First-principles data

compound & space group & method & bulk modulus B_0 [GPa] \\
\hline
PtSeBr2 & P21/m, no. 11 & rVV10 & 26 \\
Ni3FeSe4 & P-43m & r2SCAN & 44 \\
Ag6ScF12 & R-3 & r2SCAN & 65 \\
CdCu2SiSeTe3 & Cm, no. 8 & LDA & 63 \\